We ran DFT-PBEsol on Ta4 V1 (No. 166) and found that its unit cell volume (hexagonal axes, 15 atoms) is 251.7 Å³.
When Ag4 Au1 Mg2 Pd5 (No. 8) is calculated with SevenNet-l3i5 (machine-learned potential), the volume of the unit cell (Z = 2) is 402.1 Å³.
We ran DFT (r2SCAN) on Cd3 Hg2 Te5 (No. 160) and found that its unit cell volume (hexagonal axes) is 1062 Å³, its number of formula units Z is 3 and its volume per atom is 35.40 Å³.
We ran r2SCAN+D3(BJ) on In1 Rh3 (No. 59) and found that its cell volume V (Z = 2) is 119.3 Å³ and its volume per atom is 14.91 Å³.
We ran DFT-PBE on rutile-type RuO2 and found that its unit cell volume (6 atoms) is 63.81 Å³ and its volume per atom is 10.64 Å³.
When Cd1 Se1 Te1 Zn1 (No. 160) is calculated with DFT-PBE, the cell volume V (hexagonal axes) is 356.7 Å³ and the number of atoms in the cell is 12.
We ran DFT-PBEsol on L12 FePt3 (Pm-3m) (remark: not the ground state) and found that its cell volume (4 atoms) is 57.61 Å³.
We ran B1WC on Li1 Na1 O4 S1 (No. 82) and found that its unit-cell volume is 188.9 Å³ and its number of atoms in the cell is 14.